Q: What does r²SCAN give for Mg2GeSiN4 (Pmn21)?
A: The isochoric heat capacity (50 K) is 7.2 J/(mol K), the isochoric heat capacity (100 K) is 32.8 J/(mol K), the isochoric heat capacity (200 K) is 88.8 J/(mol K), the isochoric heat capacity (298 K) is 128.0 J/(mol K), the isochoric heat capacity (600 K) is 175.2 J/(mol K) and the isochoric heat capacity (1000 K) is 190.4 J/(mol K).

Task: estimate the r²SCAN+rVV10 result for NbOI3 (C2).
Answer: isochoric heat capacity (50 K) 55.0 J/(mol K), isochoric heat capacity (100 K) 84.5 J/(mol K), isochoric heat capacity (200 K) 106.5 J/(mol K), isochoric heat capacity (298 K) 114.5 J/(mol K), isochoric heat capacity (600 K) 121.5 J/(mol K) and isochoric heat capacity (1000 K) 123.5 J/(mol K)

Task: estimate the r²SCAN result for LaRhSi (P2_13).
Answer: isochoric heat capacity (50 K) 28.5 J/(mol K), isochoric heat capacity (100 K) 48.0 J/(mol K), isochoric heat capacity (200 K) 63.6 J/(mol K), isochoric heat capacity (298 K) 69.0 J/(mol K), isochoric heat capacity (600 K) 73.2 J/(mol K) and isochoric heat capacity (1000 K) 74.4 J/(mol K)

Task: estimate the r²SCAN+U result for Li2CoCl4 (P2/m).
Answer: isochoric heat capacity (50 K) 37.8 J/(mol K), isochoric heat capacity (100 K) 100.8 J/(mol K), isochoric heat capacity (200 K) 149.1 J/(mol K), isochoric heat capacity (298 K) 162.4 J/(mol K), isochoric heat capacity (600 K) 171.5 J/(mol K) and isochoric heat capacity (1000 K) 173.6 J/(mol K)

Q: What does r²SCAN+rVV10 give for In2S (P31m)?
A: The isochoric heat capacity (50 K) is 41.7 J/(mol K), the isochoric heat capacity (100 K) is 61.5 J/(mol K), the isochoric heat capacity (200 K) is 70.8 J/(mol K), the isochoric heat capacity (298 K) is 72.9 J/(mol K), the isochoric heat capacity (600 K) is 74.4 J/(mol K) and the isochoric heat capacity (1000 K) is 74.7 J/(mol K).

Task: estimate the r²SCAN+rVV10 result for BaLaAuSe3 (Cmcm).
Answer: isochoric heat capacity (50 K) 77.4 J/(mol K), isochoric heat capacity (100 K) 121.2 J/(mol K), isochoric heat capacity (200 K) 141.6 J/(mol K), isochoric heat capacity (298 K) 145.8 J/(mol K), isochoric heat capacity (600 K) 148.8 J/(mol K) and isochoric heat capacity (1000 K) 149.4 J/(mol K)

Task: estimate the r²SCAN+rVV10 result for SnS2 (R-3m).
Answer: isochoric heat capacity (50 K) 15.6 J/(mol K), isochoric heat capacity (100 K) 37.5 J/(mol K), isochoric heat capacity (200 K) 60.6 J/(mol K), isochoric heat capacity (298 K) 67.8 J/(mol K), isochoric heat capacity (600 K) 72.9 J/(mol K) and isochoric heat capacity (1000 K) 74.1 J/(mol K)
Experiment gives SnS2 (P-3m1) a heat capacity of 70.1 J/(mol K) (298.15 K).

Task: estimate the r²SCAN result for ScAl7N8 (Cm).
Answer: isochoric heat capacity (50 K) 10 J/(mol K), isochoric heat capacity (100 K) 53 J/(mol K), isochoric heat capacity (200 K) 163 J/(mol K), isochoric heat capacity (298 K) 246 J/(mol K), isochoric heat capacity (600 K) 349 J/(mol K) and isochoric heat capacity (1000 K) 379 J/(mol K)